DFT results

We ran r2SCAN meta-GGA on IrZn₂ [Cmcm] and found that its ρλ product along the least favorable axis is 23.4 ×10⁻¹⁶ Ω m².

When YCuZnAs₂ [P3m1] is calculated with r2SCAN+rVV10, the rigidity modulus is 34 GPa and the tensile modulus is 91 GPa.

We ran r2SCAN meta-GGA on Ba₂AlSi [P2₁/m] and found that its saturation magnetisation μ_0M_s is 0.066 T and its spin polarization at E_F is -34 %.

We ran HSE06 hybrid DFT on C₁₂H₂₄CdN₁₀O₁₀ [P1̄] and found that its calculated energy band gap is 4.52 eV.

When TlCuPSe₃ [P2₁/c] is calculated with r2SCAN meta-GGA, the bulk modulus B_0 is 18 GPa.

We ran HSE06 hybrid DFT on Cu₄Sn [I4/m] ((001) biaxial strain, ε = +0.8%) and found that its calculated energy band gap is 0.00 eV.

We ran AMSET without the carriers' screening of phonons (r2SCAN's bands fitted to HSE06's, with spin-orbit coupling) on gallium(III) telluride (Ga₂Te₃) [I4̄2d] (temperature: 600, bands: hse06, carriers: holes, doping: 19) and found that its hole mobility at 600 K (AMSET) is 18 cm2/V·s, its hole drift mobility along the second-best axis at T = 600 K from AMSET is 22 cm2/V·s, its ratio of POP to total scattering rate for holes in the pristine crystal at T = 600 K is 91 %, its Fröhlich scattering rate for holes in the pristine material at 600 K is 103.4 per ps, its AMSET-calculated mobility at 600 K for a hole concentration of 10¹⁹ cm⁻³ is 15 cm2/V·s and its AMSET electrical conductivity at 600 K for a hole concentration of 10¹⁹ cm⁻³ is 24 S/cm.

When V2Mn [I4/mmm] (double counting: fixed, bands: pbesol, kelvin: 600) is calculated with PBEsol+DMFT at 600 K with a fixed double counting, paramagnetic, the PM-state E_gap (DMFT) is 0.0 eV, the DMFT mass renormalization is 1.22, the γ_DMFT per f.u. is 4.1 mJ/(mol K²), the DMFT long-time local moment along one axis in the paramagnetic state, maximum over sites is 0.07 μB and the largest instantaneous local magnetic moment along one axis from DMFT is 1.89 μB.

We ran r2SCAN meta-GGA on PdO2F [C2221] (+3% biaxial strain in the (010) plane, other dimensions held) and found that its average nearest-neighbour interatomic distance is 1.674 Å, its shortest bond length from O to its first coordination sphere is 1.310 Å and its maximum first-shell bond length around oxygen is 1.310 Å.

We ran r2SCAN+U on MgZnFe4O8 [R3m] and found that its d_NN(Fe–O) is 1.91 Å, its d_NN(Zn–O) is 1.95 Å and its d_NN(Mg–O) is 2.05 Å.

We ran r2SCAN meta-GGA on SnP2N4 [Cmm2] (at 300 K) and found that its phonon frequency below which 50% of the heat is carried is 52 1/cm and its phonon frequency below which 90% of the heat is carried is 140 1/cm.

We ran r2SCAN+U on barbosalite (Fe₃(PO₄)₂(OH)₂) (calculated at 600 K) and found that its cubic force at classical thermal amplitudes (% of harmonic) is 21, its Γ_4ph as a percentage of Γ_total for heat-carrying phonons is 29 and its wave-like tunneling share of κ_L in percent is 47.

We ran r2SCAN meta-GGA on BaCuGe [P6̄m2] and found that its per-atom electron population of the occupied Ba(5p) states is 6.0, its centroid of the occupied Ba 5p PDOS (E_F = 0) is -13.33 eV, its per-atom electron population of the occupied Cu(3d) states is 9.7, its centroid of the occupied Cu 3d PDOS (E_F = 0) is -2.76 eV, its per-atom electron population of the occupied Ge(4s) states is 1.7 and its centroid of the occupied Ge 4s PDOS (E_F = 0) is -7.89 eV.

We ran r2SCAN+rVV10 on SnO [Cmce] and found that its energy above the hull (EAH) is 191 meV/atom, its crystal binding energy relative to isolated atoms is 4.43 eV/atom, its ρ_calc is 6.33 g/cc and its formation energy per atom including spin-orbit coupling is -1.262 eV/atom. As measured, SnO (P4/nmm) has a cohesive energy of 837.1 kJ/mol, or 4.338 eV per atom (standard enthalpy of atomisation at 298 K) and a formation enthalpy of -285.8 kJ/mol, or -1.481 eV/atom (298 K). As measured, SnO (tetragonal, P4/nmm) has a density of 6.45 g/cm³ (298 K).

We ran r2SCAN meta-GGA on Nb2Co7 [Fmmm] and found that its centroid of the Nb-projected phonon DOS is 150 1/cm and its centroid of the Co-projected phonon DOS is 198 1/cm.

When hcp yttrium trihydride [P6₃cm] is calculated with r2SCAN + spin-orbit coupling, the spin-orbit-induced spin splitting in the valence band is 0.00 meV and the spin splitting Δ_CB is 0.00 meV.